Calculated properties

r²SCAN+rVV10 run on YFeB in P4/nmm, #129 finished: energy above hull = 19 meV/atom, cohesive energy = 5.51 eV/atom, states at Fermi level = 0.58 per eV per atom, unenhanced Sommerfeld coefficient = 4.11 mJ/(mol K²), density = 5.47 g/cm³
r²SCAN run on paramontroseite VO2 in Pnma finished: energy above hull = 68 meV/atom, cohesive energy = 6.02 eV/atom, states at Fermi level = 0.41 per eV per atom, unenhanced Sommerfeld coefficient = 2.91 mJ/(mol K²), density = 4.35 g/cm³ [observed: density = 4 g/cm³ (paramontroseite, orthorhombic); VO2 (P21/c): cohesive energy = 5.96 eV per atom (heats of formation)]
r²SCAN run on ZrCo2GaAl4 in I4/mmm finished: energy above hull = 8 meV/atom, cohesive energy = 4.58 eV/atom, states at Fermi level = 0.36 per eV per atom, unenhanced Sommerfeld coefficient = 6.72 mJ/(mol K²), density = 5.61 g/cm³
r²SCAN+rVV10 run on AgSnGe2Te4 in P2/m, #10 finished: energy above hull = 48 meV/atom, cohesive energy = 3.19 eV/atom, states at Fermi level = 0.43 per eV per atom, unenhanced Sommerfeld coefficient = 8.00 mJ/(mol K²), density = 6.85 g/cm³, formation energy with spin-orbit coupling = -0.084 eV/atom
r²SCAN run on Mg3Pd2Ga9 in Immm, #71 finished: energy above hull = 18 meV/atom, cohesive energy = 3.07 eV/atom, states at Fermi level = 0.22 per eV per atom, unenhanced Sommerfeld coefficient = 7.4 mJ/(mol K²), density = 6.36 g/cm³
r²SCAN run on Rh12Ir3Cu in P4/mmm, #123 finished: energy above hull = 25 meV/atom, cohesive energy = 5.65 eV/atom, states at Fermi level = 1.14 per eV per atom, unenhanced Sommerfeld coefficient = 43.0 mJ/(mol K²), density = 14.2 g/cm³, formation energy with spin-orbit coupling = 0.000 eV/atom
r²SCAN run on Ir7Ga in Fm-3m, #225 finished: energy above hull = 20 meV/atom, cohesive energy = 6.68 eV/atom, states at Fermi level = 0.70 per eV per atom, unenhanced Sommerfeld coefficient = 13.20 mJ/(mol K²), density = 20.71 g/cm³, formation energy with spin-orbit coupling = -0.097 eV/atom
r²SCAN run on Y2Ga2Ge in C2/m, #12 finished: energy above hull = 100 meV/atom, cohesive energy = 4.31 eV/atom, states at Fermi level = 0.43 per eV per atom, unenhanced Sommerfeld coefficient = 5.10 mJ/(mol K²), density = 5.91 g/cm³
r²SCAN run on Ca2AlSi3 in Imm2, #44 finished: energy above hull = 39 meV/atom, cohesive energy = 4.05 eV/atom, states at Fermi level = 0.29 per eV per atom, unenhanced Sommerfeld coefficient = 4.14 mJ/(mol K²), density = 2.52 g/cm³
r²SCAN run on Y2Ru3Ge5 in Ibam finished: energy above hull = 0.0 meV/atom, cohesive energy = 5.33 eV/atom, states at Fermi level = 0.15 per eV per atom, unenhanced Sommerfeld coefficient = 3.4 mJ/(mol K²), density = 8.00 g/cm³
r²SCAN run on Nd3Tl5 in Cmcm, #63 (remark: 4f levels left out) finished: energy above hull = 0.0 meV/atom, states at Fermi level = 0.52 per eV per atom, unenhanced Sommerfeld coefficient = 9.84 mJ/(mol K²), density = 10.6 g/cm³, formation energy with spin-orbit coupling = -0.542 eV/atom
r²SCAN run on ZrTaFe2 in Fm-3m, #225 finished: energy above hull = 137 meV/atom, cohesive energy = 5.76 eV/atom, states at Fermi level = 0.64 per eV per atom, unenhanced Sommerfeld coefficient = 6.04 mJ/(mol K²), density = 10.5 g/cm³, formation energy with spin-orbit coupling = -0.021 eV/atom
r²SCAN run on Fe2Ir6Zn in P42/mnm, #136 finished: energy above hull = 95 meV/atom, cohesive energy = 6.02 eV/atom, states at Fermi level = 0.84 per eV per atom, unenhanced Sommerfeld coefficient = 17.91 mJ/(mol K²), density = 17.79 g/cm³, formation energy with spin-orbit coupling = -0.073 eV/atom
r²SCAN run on MgAg3Zn8 in P3m1, #156 finished: energy above hull = 3 meV/atom, cohesive energy = 1.92 eV/atom, states at Fermi level = 0.20 per eV per atom, unenhanced Sommerfeld coefficient = 5.6 mJ/(mol K²), density = 7.92 g/cm³
r²SCAN run on Sr4NiGa3 in Pmm2 finished: energy above hull = 56 meV/atom, cohesive energy = 2.90 eV/atom, states at Fermi level = 0.76 per eV per atom, unenhanced Sommerfeld coefficient = 14.32 mJ/(mol K²), density = 4.29 g/cm³
r²SCAN run on LaNiAg2 in Cmcm, #63 finished: energy above hull = 55 meV/atom, cohesive energy = 3.79 eV/atom, states at Fermi level = 0.49 per eV per atom, unenhanced Sommerfeld coefficient = 4.60 mJ/(mol K²), density = 8.58 g/cm³
r²SCAN run on Pd9In2Ga in P4/mmm finished: energy above hull = 43 meV/atom, cohesive energy = 4.17 eV/atom, states at Fermi level = 0.76 per eV per atom, unenhanced Sommerfeld coefficient = 21.4 mJ/(mol K²), density = 11.19 g/cm³
r²SCAN run on RuRhPdPt in P4mm, #99 finished: energy above hull = 15 meV/atom, cohesive energy = 5.40 eV/atom, states at Fermi level = 0.90 per eV per atom, unenhanced Sommerfeld coefficient = 8.52 mJ/(mol K²), density = 14.63 g/cm³, formation energy with spin-orbit coupling = -0.016 eV/atom
r²SCAN run on SrMg2Zn6 in Immm, #71 finished: energy above hull = 103 meV/atom, cohesive energy = 1.67 eV/atom, states at Fermi level = 0.38 per eV per atom, unenhanced Sommerfeld coefficient = 8.01 mJ/(mol K²), density = 4.80 g/cm³
r²SCAN run on FeRu2Ir in Pnma, #62 finished: energy above hull = 118 meV/atom, cohesive energy = 6.08 eV/atom, states at Fermi level = 0.87 per eV per atom, unenhanced Sommerfeld coefficient = 8.24 mJ/(mol K²), density = 14.06 g/cm³, formation energy with spin-orbit coupling = 0.012 eV/atom
r²SCAN run on NbRu6Ga5 in Cmmm, #65 finished: energy above hull = 0.0 meV/atom, cohesive energy = 5.30 eV/atom, states at Fermi level = 0.66 per eV per atom, unenhanced Sommerfeld coefficient = 18.7 mJ/(mol K²), density = 10.48 g/cm³
r²SCAN run on LaCu4Ga6 in P-6m2, #187 finished: energy above hull = 55 meV/atom, cohesive energy = 3.61 eV/atom, states at Fermi level = 0.33 per eV per atom, unenhanced Sommerfeld coefficient = 8.5 mJ/(mol K²), density = 7.66 g/cm³
r²SCAN run on CdPtSn2O6 in Cmmm, #65 finished: energy above hull = 34 meV/atom, cohesive energy = 4.50 eV/atom, states at Fermi level = 0.07 per eV per atom, unenhanced Sommerfeld coefficient = 1.6 mJ/(mol K²), density = 8.45 g/cm³, formation energy with spin-orbit coupling = -1.457 eV/atom
r²SCAN run on Ca2Au4Zn3Al in P-4m2, #115 finished: energy above hull = 31 meV/atom, cohesive energy = 3.14 eV/atom, states at Fermi level = 0.43 per eV per atom, unenhanced Sommerfeld coefficient = 10.1 mJ/(mol K²), density = 9.01 g/cm³, formation energy with spin-orbit coupling = -0.575 eV/atom